When tungsten substituting for molybdenum in 2H-MoSe2 (Δμ at the growth limit of lowest defect ΔH_f) is calculated with r2SCAN+rVV10 with HSE06 band edges (remark: further charges may be stable; The perfect crystal gains by a distortion that a defect or a carrier set off in another calculation, so it is probably unstable at 0 K, and these numbers are for the undistorted form), the formation energy with Fermi level at valence band top (charge 0) is 0.05 eV.
We ran GGA-PBEsol on rhombohedral HfZnN2 [R-3m, #166] and found that its static permittivity is 68.9.
We ran r2SCAN+U on Rb2BiCo3F12 [C2/m] and found that its effective density of valence states at 300 K is 5.5e+20 per cm³, its distance to the next valence band of its spin is 0.08 eV and its distance to the valence top of the other spin is 0.42 eV.
We ran r²SCAN on Pd6ZnSi [I4/mmm] and found that its states at the Fermi level per eV per atom of its element (Pd 4d) is 0.41, its states at the Fermi level per eV per atom of its element (Zn 3d) is 0.010 and its states at the Fermi level per eV per atom of its element (Si 3p) is 0.47.
When orthorhombic Be2RuNi2Th [Cmmm, #65] is calculated with r²SCAN, the net moment is 0.00 μB/atom.
We ran r²SCAN on monoclinic Au3Pd2Mg2 [C2/m, #12] and found that its interband ε2 (0.5 eV) is 70, its interband ε2 (0.75 eV) is 37, its interband ε2 (1 eV) is 25, its interband ε2 (1.25 eV) is 16, its interband ε2 (1.5 eV) is 12 and its interband ε2 (2 eV) is 12.
We ran r²SCAN on cubic ZnMn4Ta [F-43m, #216] and found that its interband ε2 (3 eV) is 18 and its interband ε2 (5 eV) is 9.8.
We ran r2SCAN+rVV10 on YGa2 (10-11) grown on SnO2 (100) (remark: this method failed a lab check: work of separation) and found that its work of separation is 2.31 J/m².
When C6H6N9Na3O3 [P-62c] is calculated with r2SCAN+rVV10, the vibrational free energy (50 K) is 158 meV/atom, the vibrational free energy (100 K) is 157 meV/atom, the vibrational free energy (200 K) is 149 meV/atom, the vibrational free energy (298 K) is 136 meV/atom, the vibrational free energy (600 K) is 71 meV/atom and the vibrational free energy (1000 K) is -59 meV/atom.
When S on Br's site in HoSeBr [Pmmn] is calculated with the study of a defect in DD-RSH-CAM (with r2SCAN+rVV10's lattice and size correction) (remark: 4f levels left out), the defect's donor level by DD-RSH-CAM, below the conduction-band bottom is 2.37 eV, the defect's acceptor level by DD-RSH-CAM, above the valence-band top is 1.49 eV and the defect's deepest level by DD-RSH-CAM, from the nearer band edge is 1.49 eV.
When trigonal PaInRbCl6 [P-31c, #163] is calculated with r2SCAN+rVV10, the electrons per atom (filled shells, Rb 4p) is 6.0, the band centre from the valence band top (filled shells, Rb 4p) is -11.33 eV, the electrons per atom (filled shells, In 5s) is 1.9, the band centre from the valence band top (filled shells, In 5s) is -3.47 eV, the electrons per atom (filled shells, In 5p) is 0.7 and the electrons per atom (filled shells, Pa 6d) is 2.1.
We ran r2SCAN+rVV10 on Sr8Ag2N [C2/m] and found that its plasma frequency is 1.52 eV, its rms Fermi velocity is 2.58 ×10⁵ m/s, its resistivity times mean free path is 61.0 ×10⁻¹⁶ Ω m², its lowest plasma frequency is 1.35 eV, its highest plasma frequency is 1.66 eV and its resistivity times mean free path along best axis is 53.0 ×10⁻¹⁶ Ω m².
When monoclinic ZrMg3Li2O6 [C2/m, #12] is calculated with HSE06, the calculated band gap with spin-orbit coupling is 6.33 eV and the energy above competing phases is 36 meV/atom.
When trigonal Ga3SiCN3 [P3m1, #156] is calculated with r²SCAN, the energy of formation is -0.57 eV/atom.
We ran r²SCAN on cubic SnMo3N [Pm-3m, #221] and found that its states at Fermi level with spin-orbit coupling is 0.54 per eV per atom.
We ran r²SCAN on orthorhombic AuNiF [Pmn21, #31] and found that its log moment slope with log volume is 0.13 and its hydrostatic bulk modulus is 64.8 GPa.